At the DFT-r2SCAN level, orthorhombic Sr5CaZn6 [Cmmm] (remark: metallic, and in good metals electrons carry most of the heat) shows a bulk over shear modulus of 1.57, a longitudinal sound speed of 3.59 km/s, a transverse sound speed of 2.11 km/s, a mean sound speed of 2.34 km/s, a Debye temperature of 228 K and a minimum lattice thermal conductivity of 0.47 W/(m K).
According to r2SCAN+U, monoclinic Ca2CrNbO6 [P21/c] has a bulk over shear modulus of 1.76, a longitudinal sound speed of 8.31 km/s, a transverse sound speed of 4.72 km/s, a mean sound speed of 5.25 km/s, a Debye temperature of 693 K and a minimum lattice thermal conductivity of 1.9 W/(m K).
At the r2SCAN with HSE06 band edges level, gallium nitride (0001) contacted by BeCu (remark: this method failed its lab check) shows an electron barrier of 0.28 eV and a hole barrier of 2.87 eV.
At the DFT-r2SCAN level, Mo substituting for Zn in Cu2ZnSnS4 [I-42m] (1 in 5) (remark: doubtful: the moment doesn't fit the electron count, so bands are partly filled on this k-mesh) shows a net spin moment of the cell of 1.111 μB and a largest spin moment on one atom of 0.742 μB.
According to r2SCAN+rVV10, C2/m TaAs2(20-1) on I-42d CdSiAs2(110) has a shortest distance across of 2.51 Å and an interface dipole of 0.76 eV.
According to PET-OMat-S (machine-learned potential), monoclinic Fe2Mn3Ni [C2/m] (on the lattice of Fe2Pd3Ni) (remark: without LO-TO splitting) has a highest zone-center phonon frequency of 217 cm-1.
At the DFT-r2SCAN level, triclinic Gd2W2O9 [P-1] shows an electron density of states mass of 5.3 m_e, an effective density of conduction states at 300 K of 3.1e+20 per cm³, a distance to the next conduction band of its spin of 0.29 eV, a hole mass of 5.6 m_e, a hole density of states mass of 8.0 m_e and an effective density of valence states at 300 K of 5.7e+20 per cm³.
At the DFT-r2SCAN level, Ti4GaC3 [P63/mmc] shows a states at the Fermi level per eV per atom of its element (Ti 3d) of 0.36, a states at the Fermi level per eV per atom of its element (Ga 4s) of 0.024, a states at the Fermi level per eV per atom of its element (Ga 4p) of 0.16 and a states at the Fermi level per eV per atom of its element (C 2p) of 0.029.
According to DFT-r2SCAN, Na2ScInSe4 [P2/m] has a density of 4.60 g/cm³, an energy above competing phases of 17 meV/atom and a cohesive energy of 3.75 eV/atom.
At the r2SCAN+rVV10 level, C13H11FeN2O9 [P-1] shows a mean Bader charge (N) of -1.06 e, a mean Bader charge (H) of 0.33 e, a mean Bader charge (Fe) of 1.91 e, a mean Bader charge (C) of 0.56 e and a mean Bader charge (O) of -1.19 e.
At the r2SCAN with spin–orbit coupling level, holes in triclinic Rb2AgPS4 [P-1] shows a highest power factor over relaxation time (300 K) of 11 ×10¹⁰ W/(m K² s), a highest power factor over relaxation time (600 K) of 13 ×10¹⁰ W/(m K² s) and a highest power factor over relaxation time (900 K) of 14 ×10¹⁰ W/(m K² s).
According to DFT-HSE06, a tungsten–magnesium defect pair (W_Hf–Mg_Hf) in monoclinic HfO2 (remark: the host may rearrange around Mg_Hf–W_Hf(+2); shallow levels aren't counted) has a highest stable charge of 2 e.
At the DFT-r2SCAN level, tetragonal SrAgZnGe2 [I-4m2] shows an electrons per atom (filled shells, Ag 4d) of 9.8, a band centre from the Fermi level (filled shells, Ag 4d) of -5.34 eV, an electrons per atom (filled shells, Zn 3d) of 10, a band centre from the Fermi level (filled shells, Zn 3d) of -7.66 eV, an electrons per atom (filled shells, Ge 4s) of 1.6 and a band centre from the Fermi level (filled shells, Ge 4s) of -8.80 eV.
At the DFT-r2SCAN level, monoclinic Na3Sc2USe6 [C2/m] shows an electrons per atom (filled shells, Sc 3d) of 1.6, an electrons per atom (filled shells, U 6d) of 2.1, an electrons per atom (filled shells, U 5f) of 3.2, a band centre from the valence band top (filled shells, U 5f) of -0.29 eV, an electrons per atom (filled shells, Se 4p) of 4.9 and a band centre from the valence band top (filled shells, Se 4p) of -3.55 eV.
At the r2SCAN+rVV10 level, Pmc21 InGaN2(100) [wurtzite (11-20)] grown on P63mc indium nitride (10-10) shows a work of separation of 1.68 J/m², a shortest distance across of 2.16 Å and an interface dipole of -0.297 eV.
At the DFT-r2SCAN level, cubic Nb3Zn [Pm-3m] shows a reflectance (450 nm) of 62 %, a reflectance (550 nm) of 56 %, a reflectance (633 nm) of 55 % and a reflectance (650 nm) of 55 %.
According to PET-OMAD-S (machine-learned potential), a neutral arsenic-site vacancy (V_As) in tetragonal La2AsSe [P4/mmm] (32-atom cell, from the pure elements) has a formation energy of 2.9 eV.
At the DFT-r2SCAN level, Sc3HfAs4 [Cmmm] shows a shear modulus of 69.2 GPa, a Young's modulus of 169 GPa, a Poisson ratio of 0.22, a density of 6.30 g/cm³, a hydrostatic bulk modulus of 102 GPa and a universal anisotropy index of 0.45.
At the r2SCAN shifted to the HSE06 gap level, rhombohedral K4Pa3NpN8 [R-3m] shows a calculated onset above band gap of 0.51 eV, an onset of direct absorption at 10 per μm of 3.44 eV, a direct absorption at 589 nm of 0.00 per μm and an efficiency of an ideal solar cell 0.5 μm thick by direct absorption of 6.9 %.
According to DFT-r2SCAN, hexagonal Ti4RuAlC2 [P-6m2] has a volume of 13 Å³/atom.
At the SCAN level, fluorite-type PtSn2 [Fm-3m] (-2.4% biaxial strain in the (110) plane) shows a density of states within about 0.2 eV of the Fermi level of 0.304 states/eV per atom and a mean Fermi velocity of 8.653 10⁵ m/s.
At the r2SCAN+U level, triclinic Cr3Ti3Nb2O16 [P1] shows a bulk over shear modulus of 1.96, a longitudinal sound speed of 6.76 km/s, a transverse sound speed of 3.72 km/s, a mean sound speed of 4.15 km/s, a Debye temperature of 546 K and a minimum lattice thermal conductivity of 1.5 W/(m K).
According to DFT-HSE06, a neutral oxygen-site vacancy (V_O) (site 7 of 8) in monoclinic HfTi2GeO8 [Pm] (24-atom cell) has a calculated widest gap near the Fermi level of 3.219 eV and a calculated gap between filled and empty levels of 1.646 eV.
According to DFT-r2SCAN, CoRh4CuGa2 [P4/mmm] has a resistivity times mean free path along worst axis of 17.9 ×10⁻¹⁶ Ω m² and a spin polarisation of current of 53 %.
At the r2SCAN, against HSE06's band edges level, a substitutional iridium impurity at the silicon site (Ir_Si) in tetragonal Ge3Si [P-4m2] shows a defect's donor level, below the conduction-band bottom of 0.59 eV, a defect's acceptor level, above the valence-band top of 0.59 eV and a defect's deepest level, from the nearer band edge of 0.32 eV.
According to r2SCAN+rVV10, the chromium(110)/rutile-structured magnesium fluoride (101) interface (remark: this method failed a lab check: a work of adhesion's change between two substrates) has a work of separation of 0.79 J/m², a work of adhesion (at most twice the metal's surface energy) of 0.79 J/m² and a contact angle of 138 degrees.
According to DFT-r2SCAN, triclinic Gd2Zn(SO4)2(TeO3)2 [P-1] has a rms displacement at 298 K (Te, a) of 0.080 Å, a rms displacement at 298 K (Te, b) of 0.087 Å, a rms displacement at 298 K (Te, c) of 0.081 Å, a rms displacement at 298 K (S, a) of 0.096 Å, a rms displacement at 298 K (S, b) of 0.081 Å and a rms displacement at 298 K (S, c) of 0.079 Å.
According to DFT-PBEsol, NiAs-type TiS has a phonon-limited resistivity at 300 K of 35 μΩ cm.
According to DFT-r2SCAN, rhombohedral ZnGeAsP [R3m] (at 600 K) has a median speed (heat carriers along the worst direction) of 1.5 km/s and a median lifetime (heat carriers along the worst direction) of 32 ps.
At the DFT-PBEsol level, tetragonal ZnHfN2 [I-42d] shows a long-wavelength refractive index (mean over directions) of 2.632 and a birefringence (extraordinary less ordinary index) of 0.061.
According to r2SCAN+rVV10 shifted to the HSE06 gap, rhombohedral InSnBr3 [R-3] has an onset of direct absorption at 1 per μm of 3.13 eV, a calculated onset above band gap of 0.19 eV, an onset of direct absorption at 10 per μm of 3.24 eV, a direct absorption at 589 nm of 0.00 per μm and an efficiency of an ideal solar cell 0.5 μm thick by direct absorption of 3.0 %.
At the DFT-r2SCAN level, ErS [Fm-3m] shows a states at the Fermi level per eV per atom of its element (Er 5d) of 0.67 and a states at the Fermi level per eV per atom of its element (S 3p) of 0.076.